Calculated properties

Calculations on Pd₃Ge in Immm with DFT (r2SCAN) yield a worst-axis ρ_0λ of 10.8 ×10⁻¹⁶ Ω m².

Calculations on Ag₆CaF₈ in R3̄ with DFT (r2SCAN) (remark: elastically unstable) yield a C11 of 84.3 GPa, a C12 of 89.5 GPa, a C13 of 56.0 GPa, a C33 of 48.3 GPa, a C44 of 8.3 GPa and a C14 of 6.6 GPa.

With DFT (r2SCAN), we obtain for IrSnO₄ in Cmmm a Sn 5s electron count per atom (filled states) of 0.6, a centre of gravity of the occupied Sn 5s states with respect to the Fermi energy of -8.33 eV, a Sn 5p electron count per atom (filled states) of 0.8, a centre of gravity of the occupied Sn 5p states with respect to the Fermi energy of -5.94 eV, an Ir 5d electron count per atom (filled states) of 6.7 and a centre of gravity of the occupied Ir 5d states with respect to the Fermi energy of -3.37 eV.

With r2SCAN+D3(BJ), we obtain for Ti₂ZrSe₆ in P3̄m1 a min. optical phonon freq. at Γ (imag. as negative) of 23.88 cm⁻¹.